Simulation summary

Formula	Space group	Theory	Result
MnRhTe	F-43m	TM	cell volume (Z = 4) 222.9 Å³
CuLiTe	F-43m	r2SCAN+rVV10	volume of the conventional unit cell 223.7 Å³; number of formula units Z 4
Sr2TiRuO6	P4/mmm	TPSS	cell volume 121.6 Å³; number of formula units Z 1; volume per atom 12.16 Å³
As5Cl5N2S8	P1	r2SCAN+D4	cell volume V 515.2 Å³; number of atoms in the cell 20
FeCoNi2B2	Fmm2	PET-OMat-S (machine-learned potential)	cell volume V 210.0 Å³; number of formula units Z 4; volume per atom 8.752 Å³
Hf2O3Se	P21	r2SCAN+rVV10	cell volume 174.4 Å³; number of formula units Z 2
Cs2MgH4	I4/mmm	r2SCAN meta-GGA	unit-cell volume (14 atoms) 273.8 Å³; volume per atom 19.56 Å³
SmOBr	P4/nmm	GAM	unit cell volume (6 atoms) 142.7 Å³; volume per atom 23.79 Å³
BiGa3PSb	P3m1	DFT (PBEsol)	unit cell volume 159.7 Å³; number of atoms in the cell 6
CuAu-I AlAs2Ga	-	DFT (PBE)	cell volume V 94.60 Å³; number of formula units Z 1
Ba2OTe	I4/mcm	r2SCAN+rVV10	conventional cell volume (16 atoms) 493.1 Å³
Hg6SeTe5	Pmm2	DFT (PBEsol)	cell volume V 402.0 Å³; number of atoms in the cell 12